Simulation summary

(100) tetragonal ZnBaAsF surface in P4/nmm, no. 129, outermost layer ZnBaAsF, subsurface ZnBaAsF
functional: r2SCAN meta-GGA
theoretical gap at face: 0.59 eV

tetragonal Sn4RuNi3La2 in P-4m2, no. 115
functional: r2SCAN meta-GGA
remark: metallic, and in good metals electrons carry most of the heat
bulk over shear modulus: 2.51
longitudinal sound speed: 4.45 km/s
transverse sound speed: 2.27 km/s
mean sound speed: 2.54 km/s
Debye temperature: 276 K
minimum lattice thermal conductivity: 0.66 W/(m K)

orthorhombic Al2Pt5Sr in Immm, no. 71
functional: r2SCAN meta-GGA
resistivity times mean free path along worst axis: 25.8 ×10⁻¹⁶ Ω m²

orthorhombic Zn8Cu2Pd in Imm2, no. 44
functional: r2SCAN meta-GGA
resistivity times mean free path along worst axis: 15.6 ×10⁻¹⁶ Ω m²

tetragonal InCo3Sc4 in P4/mmm, no. 123
functional: r2SCAN meta-GGA
magnetisation: 0.12 T
spin polarisation at Fermi level: 41 %

orthorhombic InScS3 in Fddd, no. 70
functional: r2SCAN meta-GGA
electronic permittivity by r2SCAN: 7.05

trigonal Ag2F(10-10)/rhombohedral CuGaO2(01-12)
functional: r²SCAN+rVV10
shortest distance across: 1.94 Å
interface dipole: 0.0268 eV

NaTl2V3F12 in R-3m
functional: HSE06 hybrid DFT
sizes of the largest moments within atomic spheres (V): 1.52 μB

Cs3AgO2 in Pnnm
functional: HSE06 hybrid DFT
theoretical band gap: 2.9 eV

tetragonal Pb2La4O in I4/mmm, no. 139, -3.6% uniaxial strain along [100]
functional: PET-OMat-S (machine-learned potential)
volume: 30 Å³ per atom

tetragonal Ni3Rh4Ge in I4/mmm, no. 139
functional: GGA-PBEsol
energy of formation: -0.1 eV per atom

CsK3Tl2Br6 in C2/m
functional: r²SCAN+rVV10 shifted to the HSE06 gap
refractive index at 589 nm (at 48° from c): 1.84
refractive index at 589 nm (along b): 1.84
refractive index at 589 nm (at 34° from a): 1.86

hexagonal CuHfGe in P63/mmc, no. 194
functional: rVV10
density of states within about 0.2 eV of the Fermi level: 0.353 states/eV per atom

amorphous Hf–Lu–Si–O–N (18.6 at.% Hf, 14.5 at.% Lu, 4.1 at.% Si, 54.7 at.% O and 8.2 at.% N)
functional: r²SCAN+rVV10
remark: a learned potential made the glass; this method failed its lab check; its conductivities tend to be low
Allen-Feldman thermal conductivity at 300 K: 0.725 W/(m K)
thermal diffusivity at 300 K: 0.299 mm²/s

C20H2O10N20Se18 in P-1
functional: r²SCAN+D4
bulk modulus: 12 GPa

trigonal Al2TaSr3O9 in P-3m1, no. 164, Hf at the Sr position (site 2 of 2), 1 in 9
functional: HSE06 hybrid DFT
density of states within about 0.4 eV of the Fermi level: 0.257 states/eV per atom